Calculated properties

| Compound | Space group | Method | G0W0/r2SCAN relative band narrowing at E_F [%] | G0W0 occupied bandwidth (r2SCAN starting point) [eV] | Quasiparticle residue Z_F at the Fermi surface in G₀W₀ starting from r2SCAN |
|---|---|---|---|---|---|
| Ba2HfTaO6 | Fm-3m | G0W0@r²SCAN | 9 | 0.63 | 0.64 |